- MnO₃ (P2/c): DFT-PBEsol volume of the conventional unit cell (16 atoms) 160.6 Å³, volume per atom 10.04 Å³
- AuSbSn (F4̄3m): DFT (LDA) unit-cell volume (12 atoms) 296.6 Å³, volume per atom 24.71 Å³
- AlH₃TeO₆ (P6₃): r2SCAN+rVV10 unit cell volume 209.7 Å³, number of formula units Z 2
- BaLaNiO4 (I4mm): r2SCAN+U cell volume (Z = 2) 194.6 Å³
- Ba2IrNiO6 (Fm-3m): MACE-MPA-0 (machine-learned potential) unit-cell volume 544.9 Å³, number of formula units Z 4
- PbZnSTe (Pmmn): DFT-PBE unit cell volume 211.2 Å³, number of atoms in the cell 8, volume per atom 26.40 Å³
- FeCo₂Ni (P4/mmm): MEAM (force field) volume of the unit cell 44.88 Å³, number of atoms in the cell 4, volume per atom 11.22 Å³
- SrPt2P2 (I4/mmm): DFT (r2SCAN) volume of the unit cell (Z = 2) 179.2 Å³, volume per atom 17.92 Å³